CuCd2AlS4 in I-4, tetragonal, at the lattice parameters of CuHg2AlS4 by DFT (PBEsol) => minimum optical phonon frequency ω_min at the Γ point (imaginary modes negative) 62.24 cm-1
GaB2P3 in Imm2, orthorhombic by DFT (PBEsol) => minimum optical phonon frequency ω_min at the Γ point (imaginary modes negative) 135.6 cm-1
La2AlSn in Amm2, orthorhombic by DFT (PBEsol) => minimum optical phonon frequency ω_min at the Γ point (imaginary modes negative) 85.60 cm-1
zinc blende BP in F-43m, cubic, +4.5% [110]/[001] shear strain by GFN1-xTB (tight binding) => minimum optical phonon frequency ω_min at the Γ point (imaginary modes negative) 760.3 cm-1
Mn2InGe in I4mm, tetragonal by DFT (PBEsol) => minimum optical phonon frequency ω_min at the Γ point (imaginary modes negative) 87.16 cm-1
GaAlAs2 in R-3m by GFN1-xTB (tight binding) => minimum optical phonon frequency ω_min at the Γ point (imaginary modes negative) 111.3 cm-1
KSr2Nb3O10 in P4/mmm by DFT (PBEsol) => minimum optical phonon frequency ω_min at the Γ point (imaginary modes negative) -78.39 cm-1, mean clamped-ion dielectric constant 4.536, long-wavelength refractive index n∞ averaged over polarisation directions 2.130, refractive index difference ne − no -0.218
Pd7Ir in Fm-3m, cubic by r2SCAN meta-GGA => minimum optical phonon frequency ω_min at the Γ point (imaginary modes negative) 97.64 cm-1
KAg3ZrSe4 in P-43m, cubic by PET-OMat-S (machine-learned potential) => minimum optical phonon frequency ω_min at the Γ point (imaginary modes negative) 38.40 cm-1
InGa2Al3As4Sb2 in Cm, monoclinic, +3% axial strain along [100] at fixed cross-section by PET-OMAD-S (machine-learned potential) => minimum optical phonon frequency ω_min at the Γ point (imaginary modes negative) 39.18 cm-1
KPbSb in P63mc, hexagonal by PET-MAD-S 1.6+D3(BJ) (machine-learned potential) => minimum optical phonon frequency ω_min at the Γ point (imaginary modes negative) 33.16 cm-1, orientation-averaged phonon thermal conductivity at 300 K 1.856 W/m-K, lattice thermal conductivity perpendicular to the c axis at 300 K 2.127 W/m-K, c-axis phonon thermal conductivity κph at T = 300 K 1.315 W/m-K, average κL at 300 K (isotopically pure) 1.860 W/m-K
Ga4NP2Sb in P3m1, trigonal by PET-OMat-S (machine-learned potential) => minimum optical phonon frequency ω_min at the Γ point (imaginary modes negative) 42.14 cm-1
Mo3Ru2Ni in P-6m2, hexagonal by HSE06 hybrid DFT => minimum optical phonon frequency ω_min at the Γ point (imaginary modes negative) 64.90 cm-1
BrCl in Cmcm, orthorhombic by HSE06+D3 => minimum optical phonon frequency ω_min at the Γ point (imaginary modes negative) -128.9 cm-1
CsK3Au2As2 in Pm, monoclinic by DFT (PBEsol) => minimum optical phonon frequency ω_min at the Γ point (imaginary modes negative) 42.31 cm-1
α-quartz SiO2 in P3221, trigonal, +2% isotropic strain within the (0001) plane by DFT (PBEsol) => minimum optical phonon frequency ω_min at the Γ point (imaginary modes negative) 108.1 cm-1, orientation-averaged phonon thermal conductivity at 300 K 3.538 W/m-K, lattice thermal conductivity perpendicular to the c axis at 300 K 3.040 W/m-K, c-axis phonon thermal conductivity κph at T = 300 K 4.536 W/m-K, average κL at 300 K (isotopically pure) 3.545 W/m-K; vs observed: unstrained SiO2 (low quartz, P3121): thermal conductivity = 6.5 W/(m K) (single crystal, in the basal plane, 298 K); unstrained SiO2 (quartz, P3121): thermal conductivity = 7.1 W/(m K) (approximate value for rock-forming mineral), thermal conductivity = 12.1 W/(m K) (single crystal, along c, 298 K)